Calculations on a GaN channel with an Al$_{0.6}$Sn$_{0.4}$O$_{1.03}$N$_{0.44}$ dielectric with r2SCAN meta-GGA (remark: a learned potential made the glass) yield a gate dielectric density of 4.491 g/cc.
With r2SCAN meta-GGA, we obtain for La$_{3}$NiWO$_{6}$S$_{3}$ (P6$_{3}$/m) a per-atom electron population of the occupied La(5d) states of 1.2, a centre of gravity of the occupied La 5d states with respect to the Fermi energy of -4.01 eV, a per-atom electron population of the occupied La(4f) states of 0.2, a centre of gravity of the occupied La 4f states with respect to the Fermi energy of -2.97 eV, a per-atom electron population of the occupied Ni(3d) states of 8.5 and a centre of gravity of the occupied Ni 3d states with respect to the Fermi energy of -2.87 eV.
With EAM (force field), we obtain for FePd$_{2}$Cu (P4/mmm) (remark: doubtful: it relaxed to a cell whose proportions differ from the given one's by over 8%) an incompressibility of 165 GPa.
Calculations on Ta$_{2}$Pt$_{9}$Al (P4/mmm) with r2SCAN meta-GGA (remark: metallic, and in good metals electrons carry most of the heat) yield a bulk modulus divided by modulus of rigidity of 2.68, a v$_{l}$ of 4.54 km/s, a speed of sound (transverse waves) of 2.27 km/s, a mean acoustic wave velocity of 2.54 km/s, a Θ$_{D}$ of 304 K and a lower limit of lattice thermal conductivity of 0.82 W/(m K).
With r2SCAN+rVV10 with HSE06 band edges, we obtain for Nb$_{2}$Se(100) deposited on SiC$_{2}$N$_{4}$(110) (remark: this method failed a lab check: a barrier's change between two metals on one substrate) a Schottky barrier to the conduction band of 2.41 eV and a Schottky barrier to the valence band of 3.15 eV.
With r2SCAN meta-GGA, we obtain for Zr$_{2}$AuB$_{2}$ (Cmmm) (on the lattice of Ti2AuB2) a mean distance to the closest neighbouring atom of 2.127 Å and an average Zr-site bond length (6 nearest neighbors) of 2.408 Å.
Calculations on Sr$_{2}$TiSnO$_{6}$ (C2/m) with r2SCAN meta-GGA yield a shortest Ti–O bond length of 1.96 Å, a shortest Sn–O bond length of 2.05 Å and a shortest Sr–O bond length of 2.54 Å.
Calculations on Mg$_{3}$ZnSe$_{3}$Te (Pmm2) with DFT (PBEsol) yield a polycrystalline shear modulus in the Voigt-Reuss-Hill approximation of 16.53 GPa, a Hill Young's modulus E$_{H}$ of 44.51 GPa, an isotropic Poisson ratio (VRH) of 0.346, a polycrystalline longitudinal elastic wave velocity v$_{l}$ of 4.240 km/s and an isotropic aggregate V$_{S}$ of 2.058 km/s.
Calculations on C15H17N3O2 (P21) with r2SCAN+rVV10 yield a shortest C–H bond length of 1.08 Å, a shortest C–O bond length of 1.22 Å, a C–C nearest-neighbor distance of 1.33 Å and a shortest C–N bond length of 1.36 Å.
With HSE06 hybrid DFT, we obtain for S$_\text{O}$–Hf$_\text{Ga}$ in β-Ga$_{2}$O$_{3}$ (remark: Hf_Ga–S_O(+5) may not be converged; the host may rearrange around Hf_Ga–S_O(+5); shallow levels aren't counted) a highest stable q of 5 e.
With r2SCAN, from the Fermi surface, we obtain for Ni$_{3}$Sn$_{4}$ (C2/m) a mean intraband plasma frequency of 4.84 eV.
Calculations on the point defect Sb$_\text{Te}$ in wurtzite MgTe with r2SCAN+rVV10, against HSE06's band edges yield a donor CTL below the CB minimum of 2.77 eV, a dopant acceptor level above the VBM of 1.15 eV and a depth of the deepest CTL from the closest band edge of 1.15 eV.